Computed values

α-Mn-type Re24Zr5 / DFT-r2SCAN / formation energy relative to the convex hull 0.0 meV atom⁻¹ / atomisation energy per atom 7.48 eV/atom / electronic density of states at the Fermi level N(E_F) 0.79 per eV per atom / bare linear specific-heat coefficient γ_b 53.9 mJ/(mol K²) / density 17.71 g cm⁻³ / E_form (SOC) -0.249 eV/atom